First-principles data

Within r2SCAN meta-GGA, Li5Pd6Ge (Cmmm) is found to have a bulk resistivity times mean free path along the axis where the product is largest of 17.6 ×10⁻¹⁶ Ω m².
CuGaTe2 (R3m) was studied in r²SCAN+rVV10, where its bulk resistivity times mean free path along the axis where the product is largest equals 128 ×10⁻¹⁶ Ω m².
Li4Yb3Ge2N6 (C2/m) was studied in r2SCAN meta-GGA, where its bulk resistivity times mean free path along the axis where the product is largest equals 862 ×10⁻¹⁶ Ω m².
Within r2SCAN meta-GGA, BaZnGa (P-1) is found to have a bulk resistivity times mean free path along the axis where the product is largest of 53.5 ×10⁻¹⁶ Ω m².
Within r2SCAN meta-GGA, SrIrCu3 (Cmcm) is found to have a bulk resistivity times mean free path along the axis where the product is largest of 26.3 ×10⁻¹⁶ Ω m².
NiPt2Cu2 (C2/m) was studied in r2SCAN meta-GGA, where its bulk resistivity times mean free path along the axis where the product is largest equals 13.0 ×10⁻¹⁶ Ω m² and its transport spin polarisation equals 47 %.
Within r2SCAN meta-GGA, Cu2Al3 (R-3m) is found to have a bulk resistivity times mean free path along the axis where the product is largest of 14.9 ×10⁻¹⁶ Ω m².
Au5Sb4 (I4/m) was studied in r²SCAN+rVV10, where its bulk resistivity times mean free path along the axis where the product is largest equals 20.9 ×10⁻¹⁶ Ω m².